Simulation summary

| Compound | Space group | Functional | Unit-cell volume (10 atoms) [Å³] | Volume per atom [Å³] |
|---|---|---|---|---|
| HfIr₂Si₂ | I4/mmm | DFT (LDA) | 150.2 | 15.02 |